Calculated properties

Task: estimate the MACE-MPA-0 (machine-learned potential) result for Li$_{4}$CSe$_{6}$O (No. 157) (remark: doubtful: it relaxed to a cell whose proportions differ from the given one's by over 8%).
Answer: conventional cell volume 225.4 Å³ and number of atoms in the cell 12

Task: estimate the r2SCAN+rVV10 result for hexagonal GeSb4Te7 (P-3m1).
Answer: volume of the unit cell (Z = 1) 379.9 Å³

Task: estimate the r2SCAN+rVV10 result for K$_{2}$Hg$_{2}$CdS$_{4}$ (No. 60).
Answer: unit cell volume (36 atoms) 937.4 Å³

Q: What does HSE give for K$_{2}$PtTe (No. 63)?
A: The unit cell volume (Z = 4) is 539.5 Å³.

Task: estimate the r²SCAN result for Sr$_{2}$NiGa$_{5}$Si (No. 38).
Answer: conventional cell volume 723.2 Å³ and number of formula units Z 4

Task: estimate the r²SCAN result for NdMnCuGe$_{2}$ (No. 131).
Answer: conventional cell volume 182.7 Å³ and number of atoms in the cell 10

Task: estimate the MACE-MPA-0 (machine-learned potential) result for Ga2AlInP4 (Pm).
Answer: conventional cell volume 357.0 Å³, number of formula units Z 2 and volume per atom 22.31 Å³

Task: estimate the r2SCAN+rVV10 result for Ta$_{7}$Se$_{2}$S (No. 12).
Answer: unit cell volume (Z = 6) 1075 Å³

Task: estimate the GGA-PBEsol result for MnFePtPd (Imm2).
Answer: unit cell volume 108.4 Å³ and number of atoms in the cell 8

Q: What does r²SCAN give for BaGaGeH (No. 156)?
A: The unit cell volume is 85.08 Å³ and the number of formula units Z is 1.

Task: estimate the B1WC result for NaGaSe2 (I-42d).
Answer: cell volume V (16 atoms) 411.8 Å³

Q: What does GGA-PBEsol give for Sc$_{2}$OsNi (No. 123)?
A: The unit cell volume (4 atoms) is 62.68 Å³.

Q: What does r2SCAN+U give for Li2CuCl4 (C2/m)?
A: The conventional cell volume (Z = 2) is 267.8 Å³ and the volume per atom is 19.13 Å³.

Task: estimate the GGA-PBE result for Pt2Pd2GeSi3 (Pm).
Answer: cell volume V (8 atoms) 125.5 Å³ and volume per atom 15.69 Å³

Task: estimate the r²SCAN result for FeCo4Ni7 (P4/mmm).
Answer: volume of the conventional unit cell 128.4 Å³, number of formula units Z 1 and volume per atom 10.70 Å³

Task: estimate the HSE result for NiTaO$_{4}$ (No. 119) (remark: doubtful: a missing or small moment may come from starting with too little spin, or none).
Answer: volume of the conventional unit cell (Z = 2) 136.5 Å³

Task: estimate the GGA-PBEsol result for CuCd2GaTe3S (Cm).
Answer: cell volume V 446.0 Å³, number of atoms in the cell 16 and volume per atom 27.87 Å³

Q: What does r²SCAN give for Li$_{2}$Ag$_{2}$In (No. 92)?
A: The unit cell volume is 338.4 Å³, the number of formula units Z is 4 and the volume per atom is 16.92 Å³.

Task: estimate the PBE+U result for Ba$_{3}$FeO$_{4}$F (No. 140).
Answer: conventional cell volume (Z = 4) 633.2 Å³ and volume per atom 17.59 Å³

Q: What does GGA-PBEsol give for monoclinic HfO2 (P21/c)?
A: The cell volume V is 135.4 Å³, the number of atoms in the cell is 12 and the volume per atom is 11.28 Å³.

Task: estimate the r²SCAN result for MgGaZrN$_{3}$ (No. 160).
Answer: volume of the unit cell (hexagonal axes) 208.3 Å³ and number of formula units Z 3

Task: estimate the HSE result for Ba$_{3}$Sc$_{4}$O$_{9}$ (No. 166).
Answer: unit cell volume (hexagonal axes, 48 atoms) 691.7 Å³

Q: What does r²SCAN give for Mg$_{3}$ZnTe$_{4}$ (No. 215)?
A: The cell volume V is 259.6 Å³ and the number of atoms in the cell is 8.

Task: estimate the PBE0 result for K$_{3}$Ta(O$_{2}$)$_{4}$ (potassium tetraperoxotantalate) (No. 121).
Answer: volume of the conventional unit cell (Z = 2) 374.4 Å³